First-principles data

| crystal | symmetry | system | theory | remark | electron effective mass [m0] |
|---|---|---|---|---|---|
| ordered Ba0.5Sr1.5Pb | Pmc21 | - | r²SCAN | - | 0.17 |
| InF3 | Pm-3m | - | r²SCAN | - | 0.44 |
| NaInNpCl6 | P-31c | - | r2SCAN+rVV10 | - | 26.00 |
| LaYSiN2O2 | P3m1 | lattice fixed to that of LaYCN2O2 | LAK | - | 0.49 |
| Zr4SnS10 | C2/m | - | rev-vdW-DF2 | - | 0.58 |
| Pb2Mg2SSe3 | P4mm | - | GLLB-SC | - | 0.43 |
| Ba2CaAl2As4 | C2/m | - | r²SCAN | - | 0.31 |
| CaCo2O4 | I41/a | - | r2SCAN+U | - | 3.50 |
| In4AlSb3As2 | Imm2 | - | HSEsol | - | 0.04 |
| K2CdSnCl6 | R3 | lattice fixed to that of K2CdSnBr6 | HLE16 | doubtful | 0.67 |
| MgO | P63mc | - | r²SCAN | - | 0.37 |
| ordered Mg0.5Cd0.5S | P-4m2 | - | r²SCAN | - | 0.24 |